First-principles data

Formula & Symmetry & Case & Functional & Remark & Result & observed \\
\hline
O4PdTi & I4_1md, tetragonal & N_O, 8b (0, 0.31, 0.99) & r2SCAN with HSE06 band edges & - & number of unpaired electrons per defect of charge +1 0.00; number of unpaired electrons per defect of charge 0 1; number of unpaired electrons per defect of charge -1 0.00 & - \\
ordered ZnTe0.5Se0.5 & P-4m2, tetragonal & neutral V_Zn, Zn-rich & r2SCAN+rVV10 & - & formation energy 2.7 eV & - \\
magnesium oxide (MgO) & - & B_Mg-Ti_Mg complex & DFT-r2SCAN & B_Mg–Ti_Mg can rearrange into a lower defect & trap level E_t − E_v (3+/2+) 2.56 eV; trap level E_t − E_v (2+/+) 4.14 eV; trap level E_t − E_v (+/0) 4.79 eV; trap level E_t − E_v (0/-) 4.74 eV & - \\
HfLa3Sb5 & P6_3/mcm, hexagonal & 121Sb Mössbauer spectroscopy & r2SCAN+rVV10 & - & mean IS (vs. InSb) 0.39 mm/s & - \\
SSeTb2 & R-3m, rhombohedral & - & r2SCAN with the coupling to phonons & - & linear specific heat coefficient at the r2SCAN level 4.05 mJ/(mol K²) & - \\
DyFeO3 orthoferrite & - & - & r2SCAN+U & - & one-dimensional r.m.s. amplitude of vibration of dysprosium atoms at 298 K 0.067 Å; one-dimensional r.m.s. amplitude of vibration of iron atoms at 298 K 0.062 Å; one-dimensional r.m.s. amplitude of vibration of oxygen atoms at 298 K 0.075 Å & - \\
Bi3NbO7 & C222_1, orthorhombic & - & DFT-r2SCAN & - & self-trapped hole (STH) level above E_v 1.26 eV; hole self-trapping energy 0.50 eV & - \\
Ba2CaTcO6 & I4/m & - & DFT-PBEsol & - & ΔH_f -2.5 eV/atom & - \\
La2TeF4 & R-3m & - & DFT-r2SCAN & - & valence-band separation E_v1 − E_v2 0.00 eV & - \\
BaO8TiV2 & P-3m1, trigonal & - & DFT-r2SCAN & - & elastic tensor component C11 157 GPa; elastic tensor component C12 78.6 GPa; elastic tensor component C13 39.1 GPa; elastic tensor component C33 101 GPa; elastic tensor component C44 33.2 GPa; elastic tensor component C14 9.6 GPa & - \\
ZrTaFe2 & Fm-3m & - & DFT-r2SCAN & - & ΔH_f 0.0 eV/atom & - \\
BaC4Ni3O12 & R32, rhombohedral & - & r2SCAN+U & - & average electron effective mass 5.50 m₀ & - \\
lithium superoxide (LiO2) & R-3m, rhombohedral & - & DFT-r2SCAN & the magnetic order is undecided & net spin moment 0.0 μB/atom & - \\
C26H28CoN4O12 & P-1, triclinic & - & r2SCAN+rVV10 & - & elastic tensor component C45 -2.9 GPa; elastic tensor component C46 -7.2 GPa; elastic tensor component C56 6.7 GPa & - \\
GaGeLaRh2 & I4mm, tetragonal & - & PET-OMAD-S (machine-learned potential) & - & min. optical phonon freq. at Γ (imag. as negative) 100.2 cm^-1 & - \\
Ba3SrTa2O9 & P63/m & - & r2SCAN with spin–orbit coupling & - & valence-band spin splitting 0.00 meV; spin-splitting parameter α of the valence band 0.00 eV Å; spin-orbit-induced spin splitting in the conduction band 0.00 meV; coefficient α of the linear-in-k spin splitting in the conduction band 0.00 eV Å & - \\
Al5Au2Ca & Immm, orthorhombic & - & DFT-r2SCAN & - & calculated E_g (with SOC) 0.00 eV & - \\
IrNiO4 & I4_1md, tetragonal & - & r2SCAN+U & - & spectral reflectance R(λ) at 450 nm 34 %; spectral reflectance R(λ) at 550 nm 41 %; spectral reflectance R(λ) at 633 nm 43 %; spectral reflectance R(λ) at 650 nm 45 % & - \\
BaGe3Pt & I4mm, tetragonal & - & DFT-r2SCAN & - & transition temperature T_c calculated with μ* set to 0.10 0.64 K; transition temperature T_c calculated with μ* set to 0.16 0.00 K & - \\
Cs2Se8Sn3Zn & P2_12_12_1, orthorhombic & geometry from r2SCAN plus rVV10 nonlocal correlation & G₀W₀@HSE06 & - & calculated E_g 2.7 eV & band gap = 2.12 eV (orthorhombic) \\
InGaAl6P4As4 & Imm2 & - & DFT (LDA) & doubtful: it includes the strain energy of another functional's geometry & mixing enthalpy with respect to Amm2 InAl3P2As2 and Amm2 GaAl3P2As2 1.683 meV atom⁻¹ & - \\
CdMgZn2Zr2 & Imma, orthorhombic & - & SevenNet-l3i5 (machine-learned potential) & doubtful: it relaxed to a cell whose proportions differ from the given one's by over 8% & arithmetic mean of the Voigt and Reuss shear moduli 11.84 GPa; Hill Young's modulus E_H 33.47 GPa; maximum zone-centre phonon frequency ω_max of the modelled cell 228.9 cm^-1; ν (Hill average) 0.413; isotropic aggregate V_P 3.589 km s⁻¹; v_t (polycrystal) 1.378 km s⁻¹ & - \\
F4LiO2Re & P-42_1m, tetragonal & mobile electrons & r2SCAN with spin–orbit coupling & The electrons are so heavy that they may hop rather than move in bands, which the calculation assumes & Seebeck coefficient (1e+18 cm⁻³ doping, 300 K) -830 μV/K; Seebeck coefficient (1e+19 cm⁻³ doping, 300 K) -632 μV/K; Seebeck coefficient (1e+20 cm⁻³ doping, 300 K) -433 μV/K; Seebeck coefficient (1e+21 cm⁻³ doping, 300 K) -234 μV/K & - \\
GaLaRh2Si & I4mm, tetragonal & - & DFT-HSE06 & - & calculated E_g 0.0 eV & - \\